Simulation summary

Co4InSn6 in I-42m, no. 121 by r²SCAN -> worst-axis resistivity scaling figure of merit ρ_0 × λ 21.4 ×10⁻¹⁶ Ω m²
La3Ag2Ga9 in Immm, no. 71 by r²SCAN -> worst-axis resistivity scaling figure of merit ρ_0 × λ 28.7 ×10⁻¹⁶ Ω m²